DFT results

Crystal  Space group  System  Method  Remark  Result
MoRhP  Pnma  -  GGA-PBEsol  -  mean density of states in a window of roughly ±0.4 eV centred on EF 0.489 states/eV per atom
VCrB2  C2/m  -  MN15-L  -  mean density of states in a window of roughly ±0.4 eV centred on EF 0.516 states/eV per atom
SnSi15  P3m1  neutral Si interstitial, 64-atom cell  LDA  doubtful: a label or description may not fit the structure that was computed  mean density of states in a window of roughly ±0.4 eV centred on EF 0.110 states/eV per atom
BaInO3  Pm-3m  -  GGA-PBEsol  -  mean density of states in a window of roughly ±0.4 eV centred on EF 0.880 states/eV per atom
CaTi2O4  Cmcm  -  r²SCAN  -  mean density of states in a window of roughly ±0.4 eV centred on EF 0.425 states/eV per atom
Hf2Zr2NbS10  P3m1  ε_biax = +0.5% in the (0001) plane  r²SCAN+D3(BJ)  -  mean density of states in a window of roughly ±0.4 eV centred on EF 0.192 states/eV per atom; energy difference ΔE with respect to the unstrained lattice 0.522 meV/atom; average in-plane stress (tensile positive) 0.873 GPa
Rh7Sn  Fm-3m  -  WC  -  mean density of states in a window of roughly ±0.4 eV centred on EF 1.137 states/eV per atom
IrRh2Al3  P4/mmm  -  LDA  -  mean density of states in a window of roughly ±0.4 eV centred on EF 0.336 states/eV per atom
TaPd2  Immm  Si at the Pd position, substitution level 1/18  GGA-PBEsol  -  mean density of states in a window of roughly ±0.4 eV centred on EF 0.533 states/eV per atom
PdNi3Se6  R3  neutral Pd on the Ni site (site 3 of 3), 30-site supercell  HSE12s  -  mean density of states in a window of roughly ±0.4 eV centred on EF 0.427 states/eV per atom
HfTi2PdNi3P4  Pm  -  MS-B86bl  -  mean density of states in a window of roughly ±0.4 eV centred on EF 0.343 states/eV per atom
RuCu3Al6  P3m1  Cd substituting for Al (site 1 of 6), 1 in 18  LDA  -  mean density of states in a window of roughly ±0.4 eV centred on EF 0.233 states/eV per atom
CaTi2Ga4  I4/mmm  neutral interstitial Ga, 28-site supercell  HSE  -  mean density of states in a window of roughly ±0.4 eV centred on EF 0.485 states/eV per atom
Nb3Mo5  Im-3m  -  HISS  -  mean density of states in a window of roughly ±0.4 eV centred on EF 0.480 states/eV per atom
Nb2MoReSe8  P3m1  -  HSE  -  mean density of states in a window of roughly ±0.4 eV centred on EF 0.424 states/eV per atom
L12 VRh3  -  Sb at the Rh position, substitution level 1/24  r²SCAN+SOC  -  mean density of states in a window of roughly ±0.4 eV centred on EF 0.753 states/eV per atom
Ti4AuSbN2  P-6m2  neutral Sb monovacancy, 32-site supercell  HSE12  -  mean density of states in a window of roughly ±0.4 eV centred on EF 0.412 states/eV per atom
Ba2MgZnN  P4/mmm  -  BLYP+SOC  -  mean density of states in a window of roughly ±0.4 eV centred on EF 0.663 states/eV per atom
Ta5Ti3C8  R3m  Si at the C position (site 8 of 8), dopant: Si, 12.5%  r²SCAN+SOC  -  mean density of states in a window of roughly ±0.4 eV centred on EF 0.354 states/eV per atom
ScHf2Si2  P4/mbm  -  rVV10  -  mean density of states in a window of roughly ±0.4 eV centred on EF 0.802 states/eV per atom
FePt6Cu  P4/mmm  Ga at the Cu position, substitution level 1/4  GGA-PBEsol  -  mean density of states in a window of roughly ±0.4 eV centred on EF 0.858 states/eV per atom; spin polarization around the Fermi energy -8.28 %; largest single-site spin moment (m_max) 3.239 Bohr magnetons
La2Au7Al3  P2/m  -  HSE  -  mean density of states in a window of roughly ±0.4 eV centred on EF 0.381 states/eV per atom
SnNi3S2Se2  C2  neutral S on the Sn site, 32-site supercell  vdW-DF  -  mean density of states in a window of roughly ±0.4 eV centred on EF 0.781 states/eV per atom
CoPd2  Cmcm  spins 90° spiral  LDA  -  mean density of states in a window of roughly ±0.4 eV centred on EF 1.659 states/eV per atom; largest single-site spin moment (m_max) 1.760 Bohr magnetons; ΔE with respect to the parallel-spin start 171.1 meV per Co atom